Computed values

When the F$\bar{4}$3m AlSb (110)/F$\bar{4}$3m ZnTe (110) interface is calculated with r2SCAN+rVV10 with dielectric-dependent hybrid r2SCAN band edges (remark: this method missed its lab check), the CBO (film − the substrate) is -0.06 eV.
When the I$\bar{4}$2d CuGaTe$_{2}$ (110)/F$\bar{4}$3m InP (110) interface is calculated with r2SCAN+rVV10 (remark: this method missed its lab check), the CBO (film − the substrate) is 0.41 eV.
Experiment gives the interface of GaSb with InAs a conduction band offset of 0.88 eV (in size). When the F$\bar{4}$3m InAs (110)/F$\bar{4}$3m GaSb (110) interface is calculated with HSE (remark: this method missed its lab check), the CBO (film − the substrate) is -0.96 eV.